Formula	Symmetry	System	Method	Remark	Result
ZrV2S5	P-1	-	r2SCAN+rVV10	-	formation energy -1.39 eV per atom
C2/m PaOBr3 (10-1)/Fd-3m Si (100)	-	-	r2SCAN+rVV10 with HSE06 band edges	-	valence offset (film less substrate) -1.79 eV; conduction offset (film less substrate) -0.107 eV
Y4SbAsS2	P2/m	-	r²SCAN	-	interband ε2 (3 eV) 7.5; interband ε2 (5 eV) 7.1
NaCe3Se4	Pm-3m	-	r2SCAN+rVV10	-	net magnetic moment 0.00 μB per atom
Ni2PdSi	Cmcm	-	r²SCAN	-	net magnetic moment 0.00 μB per atom
(011)-oriented Mg3TaRh4 surface	Pmmm	MgRh termination above MgRh and TaRh and, on the other side, MgRh termination above TaRh	r²SCAN	-	mean surface energy 1.94 J/m²; mean tensile surface stress averaged over directions 0.9 N/m
(100)-oriented Sn2Te5 surface	C2/m	SnTe termination above Te, from the bulk band edges	HSE06	-	surface electron affinity 4.15 eV
Chevrel-phase CuMo3S4	P-1	-	r²SCAN	-	formation energy -0.71 eV per atom
ZrSiO4	I41/amd	interstitial H	HSE06	shallow levels aren't counted	highest stable charge 1 e; lowest stable charge -1 e
Zr2Ir2Ga	Immm	-	r²SCAN	-	reflectance (450 nm) 43 %; reflectance (550 nm) 39 %; reflectance (633 nm) 49 %; reflectance (650 nm) 52 %
MgRuGe	P4/nmm	-	r²SCAN	-	permittivity at 633 nm (ε1) -0.23; permittivity at 633 nm (ε2) 23
Cu2PuCl8	P-1	-	r2SCAN+U+rVV10	-	other spins edge below the valence band top 0.21 eV; other spins edge above the conduction band bottom 1.09 eV